DFT results

1. titanium tungsten oxide Ti2WO7 [No. 14]: r2SCAN+rVV10 unit cell volume (Z = 4) 434.4 Å³
2. NbMoN2 [Pnnm]: PET-MAD-S 1.6 (machine-learned potential) unit cell volume (8 atoms) 83.36 Å³
3. Sn4Ge9Si3 [No. 156]: PBEsol unit cell volume 400.9 Å³, number of formula units Z 1
4. lanthanum nickel oxide LaNiO2 [No. 123]: LDA unit cell volume 49.63 Å³, number of atoms in the cell 4
5. In2GaSbAs2 [No. 156]: PBE+D3(BJ) unit cell volume (6 atoms) 171.5 Å³
6. titanium sulfide TiS2 [No. 194]: vdW-DF2 unit cell volume 128.2 Å³, number of atoms in the cell 6
7. tungsten titanium iridium oxide WTiIr2O8 [No. 35]: PET-OMat-S (machine-learned potential) unit cell volume (24 atoms) 270.3 Å³
8. Be5Sb2Te4 [No. 119]: r2SCAN+rVV10 unit cell volume (Z = 4) 1027 Å³, volume per atom 23.34 Å³
9. Cd3S2Se [No. 164]: PET-OMat-S (machine-learned potential) unit cell volume (6 atoms) 130.7 Å³
10. barium lanthanum cobalt arsenide BaLaCo4As4 [No. 123]: r2SCAN unit cell volume (10 atoms) 186.0 Å³
11. zinc-blende SiGe: PBEsol unit cell volume 171.6 Å³, number of formula units Z 4
12. LuNbO4 [Cmmm]: PBE unit cell volume (Z = 2) 157.3 Å³
13. C4H6N4O3Te2 [No. 2]: HSE06+D3(BJ) unit cell volume (38 atoms) 465.1 Å³
14. thorium rhodium germanide ThRhGe [No. 62]: r2SCAN unit cell volume (12 atoms) 244.3 Å³
15. lutetium zirconium oxide Lu2ZrO5 [No. 63]: r2SCAN unit cell volume (32 atoms) 478.3 Å³
16. Sb8Se3 [No. 166]: r2SCAN+D4 unit cell volume (hexagonal axes) 970.9 Å³, number of atoms in the cell 33, volume per atom 29.42 Å³
17. Pd3P2S8 [No. 164]: r2SCAN+rVV10 unit cell volume 297.1 Å³, number of formula units Z 1
18. zirconium titanium silicide ZrTiSi2 [No. 31]: PBE unit cell volume 130.8 Å³, number of atoms in the cell 8
19. Ru [Fm-3m]: PBE unit cell volume 55.30 Å³, number of atoms in the cell 4, volume per atom 13.83 Å³
20. BaSrHfNbO6 [F-43m]: SevenNet-l3i5 (machine-learned potential) unit cell volume 570.9 Å³, number of atoms in the cell 40
21. lanthanum niobium nitride LaNbN2 [No. 166]: r2SCAN unit cell volume (hexagonal axes) 162.4 Å³, number of formula units Z 3, volume per atom 13.53 Å³
22. B2 TaRu: r2SCAN unit cell volume (Z = 1) 31.52 Å³
23. CaSiO2S [P4mm]: rMS-RPBEl unit cell volume 69.00 Å³, number of formula units Z 1
24. In5GaP5Sb [No. 25]: GFN1-xTB (tight binding) unit cell volume (12 atoms) 320.9 Å³